compound & symmetry & method & result \\
\hline
YScAs2 & P4/mmm & DFT (r2SCAN) & E_above_hull 48 meV atom⁻¹; cohesive energy of the solid 5.13 eV/atom; total density of states (TDOS) at E$_F$ 0.09 per eV per atom; bare linear specific-heat coefficient γ$_b$ 0.80 mJ/(mol K²); D$_{calc}$ 5.18 g/cm^3 \\
tetragonal ZrPd$_3$Zn$_2$ & No. 123 & DFT (r2SCAN) & E_above_hull 58 meV atom⁻¹; cohesive energy of the solid 4.10 eV/atom; total density of states (TDOS) at E$_F$ 0.38 per eV per atom; bare linear specific-heat coefficient γ$_b$ 5.40 mJ/(mol K²); D$_{calc}$ 9.78 g/cm^3 \\
cubic Pd$_2$PtSb & No. 216 & DFT (r2SCAN) & E_above_hull 78 meV atom⁻¹; cohesive energy of the solid 4.40 eV/atom; total density of states (TDOS) at E$_F$ 0.50 per eV per atom; bare linear specific-heat coefficient γ$_b$ 4.72 mJ/(mol K²); D$_{calc}$ 13.4 g/cm^3; formation energy per atom including spin-orbit coupling -0.273 eV/atom \\
Y3Ge5 & P-62c & DFT (r2SCAN) & E_above_hull 0.0 meV atom⁻¹; cohesive energy of the solid 4.74 eV/atom; total density of states (TDOS) at E$_F$ 0.22 per eV per atom; bare linear specific-heat coefficient γ$_b$ 4.16 mJ/(mol K²); D$_{calc}$ 6.09 g/cm^3 \\
cubic K$_3$Hg$_4$F$_{12}$ & No. 204 & DFT (r2SCAN) & E_above_hull 17 meV atom⁻¹; cohesive energy of the solid 2.78 eV/atom; total density of states (TDOS) at E$_F$ 0.30 per eV per atom; bare linear specific-heat coefficient γ$_b$ 13.3 mJ/(mol K²); D$_{calc}$ 5.57 g/cm^3; formation energy per atom including spin-orbit coupling -1.990 eV/atom \\
orthorhombic Sr$_2$Rh$_3$ & No. 64 & DFT (r2SCAN) & E_above_hull 8 meV atom⁻¹; cohesive energy of the solid 4.24 eV/atom; total density of states (TDOS) at E$_F$ 0.66 per eV per atom; bare linear specific-heat coefficient γ$_b$ 7.70 mJ/(mol K²); D$_{calc}$ 7.16 g/cm^3 \\
monoclinic HfTaPt$_4$ & No. 12 & DFT (r2SCAN) & E_above_hull 16 meV atom⁻¹; cohesive energy of the solid 7.15 eV/atom; total density of states (TDOS) at E$_F$ 0.27 per eV per atom; bare linear specific-heat coefficient γ$_b$ 3.78 mJ/(mol K²); D$_{calc}$ 18.94 g/cm^3; formation energy per atom including spin-orbit coupling -0.953 eV/atom \\
cubic antiperovskite Ba$_3$SbN & No. 221 & r2SCAN+rVV10 & E_above_hull 63 meV atom⁻¹; cohesive energy of the solid 3.92 eV/atom; total density of states (TDOS) at E$_F$ 0.03 per eV per atom; bare linear specific-heat coefficient γ$_b$ 0.35 mJ/(mol K²); D$_{calc}$ 5.53 g/cm^3; formation energy per atom including spin-orbit coupling -1.071 eV/atom \\
monoclinic Ce$_5$N$_4$F & No. 12 & DFT (r2SCAN) & E_above_hull 8 meV atom⁻¹; cohesive energy of the solid 5.94 eV/atom; total density of states (TDOS) at E$_F$ 0.54 per eV per atom; bare linear specific-heat coefficient γ$_b$ 12.7 mJ/(mol K²); D$_{calc}$ 7.77 g/cm^3 \\
NpOsSi & Pnma & DFT (r2SCAN) & E_above_hull 0.0 meV atom⁻¹; cohesive energy of the solid 6.35 eV/atom; total density of states (TDOS) at E$_F$ 0.64 per eV per atom; bare linear specific-heat coefficient γ$_b$ 4.50 mJ/(mol K²); D$_{calc}$ 14.13 g/cm^3; formation energy per atom including spin-orbit coupling -0.634 eV/atom \\
rhombohedral Ge$_2$Te$_3$ & No. 166 & r2SCAN+rVV10 & E_above_hull 47 meV atom⁻¹; cohesive energy of the solid 3.13 eV/atom; total density of states (TDOS) at E$_F$ 0.52 per eV per atom; bare linear specific-heat coefficient γ$_b$ 6.20 mJ/(mol K²); D$_{calc}$ 6.36 g/cm^3; formation energy per atom including spin-orbit coupling -0.008 eV/atom \\
ScRuPtZn & Pmmm & DFT (r2SCAN) & E_above_hull 53 meV atom⁻¹; cohesive energy of the solid 5.08 eV/atom; total density of states (TDOS) at E$_F$ 0.39 per eV per atom; bare linear specific-heat coefficient γ$_b$ 3.72 mJ/(mol K²); D$_{calc}$ 11.18 g/cm^3; formation energy per atom including spin-orbit coupling -0.692 eV/atom \\